{"compound": "Li4AlRuO6", "space_group": "C2", "method": "DFT-r2SCAN", "theoretical band gap [eV]": 1.48}
{"compound": "molybdenum mononitride", "space_group": "P6_3/mmc, No. 194", "system": "paired Mo-on-N and N-on-Mo antisites, charge: 0", "method": "DFT-r2SCAN", "remark": "ends as another defect, in which an exchanged atom lies far from the site that it was given", "formation energy of a close antisite pair [eV]": 10.38}